First-principles data

BaO$_{4}$Sr$_{3}$ (#221) was studied in r2SCAN+rVV10, where its unit-cell volume equals 145.0 Å³ and its number of formula units Z equals 1.
Within r2SCAN+rVV10, CuPt-ordered GaInP$_{2}$ (#160) is found to have a unit cell volume (hexagonal axes, 12 atoms) of 273.0 Å³ and a volume per atom of 22.75 Å³.
Within r2SCAN meta-GGA, Mg$_{2}$N$_{9}$Zr$_{6}$ (#36) is found to have a unit-cell volume of 807.2 Å³ and a number of atoms in the cell of 68.
TaNi4Al3 (P4/mmm) was studied in r2SCAN+rVV10, where its unit-cell volume (Z = 1) equals 99.44 Å³.
molybdic oxide (#63) was studied in DFT-LDA, where its unit cell volume (Z = 4) equals 190.8 Å³.
Within r2SCAN meta-GGA, Fe$_{4}$Ni$_{15}$Ta (#123) is found to have a unit cell volume of 222.0 Å³ and a number of formula units Z of 1.
Al$_{2}$C$_{4}$Ti$_{3}$V$_{3}$ (#164) was studied in r2SCAN meta-GGA, where its volume of the unit cell equals 140.2 Å³, its number of atoms in the cell equals 12 and its volume per atom equals 11.69 Å³.
C$_{2}$K$_{2}$Pt (#164) was studied in r2SCAN meta-GGA, where its conventional cell volume (Z = 1) equals 118.8 Å³.